DFT results

When Ni3Ga2In (#123) is calculated with r2SCAN, the unit cell volume (Z = 1) is 78.06 Å³.